DFT results

Hf₃SnO₈ (space group P4̄3m)
functional: MACE-MPA-0+D3(BJ) (machine-learned potential)
conventional cell volume: 133.1 Å³
number of formula units Z: 1